| compound | symmetry | functional | remark | computed spin-resolved band gap (one channel) [eV] |
|---|---|---|---|---|
| quadruple perovskite PrMn₇O₁₂ | R3̄ | DFT-HSE06 | 4f levels left out | 4.92 |
| rhombohedral Am₆VO₁₂ | R3̄ | DFT-HSE06 | - | 4.01 |
| rhombohedral Cu₆RhF₁₂ | R3̄ | DFT-HSE06 | - | 4.16 |
| K2PaNpTe4 | P2/m | DFT-HSE06 | - | 2.31 |